First-principles data

crystal, symmetry, method, result
O9Ta2V4, P-3c1, r2SCAN, total spin moment 0.00 μB/formula unit
CaCoGa3, C2/m, r2SCAN, net moment per formula unit 0.85 μB
BFeMo, Fmmm, PBE, total spin moment 0.00 μB/formula unit
LiCa2YO4, Fmm2, r2SCAN, net moment 0.00 μB/formula unit